Computed values

crystal; symmetry; theory; remark; result
TiS2; P2_1/c; optB88-vdW; -; "unit cell volume 216.2 Å³; number of formula units Z 4"
Ba3ZrPb2O9; P-3m1; PBEsol; -; "unit cell volume 228.8 Å³; number of formula units Z 1; volume per atom 15.25 Å³"
Ac2NiMnO6; R-3; HSE06; -; "unit cell volume (hexagonal axes) 360.3 Å³; number of atoms in the cell 30"
WMo2; Cmme; LDA; -; "unit cell volume 182.4 Å³; number of formula units Z 4; volume per atom 15.20 Å³"
InSeH; P-1; rVV10; -; unit cell volume (Z = 2) 143.3 Å³
Pb2NbHfO6; P4/mmm; PBE; doubtful; "unit cell volume 140.4 Å³; number of atoms in the cell 10"
Sm2O3; P-3m1; r²SCAN; -; unit cell volume (Z = 1) 73.65 Å³
RbAu; Pm-3m; r²SCAN; -; "unit cell volume 68.70 Å³; number of atoms in the cell 2; volume per atom 34.35 Å³"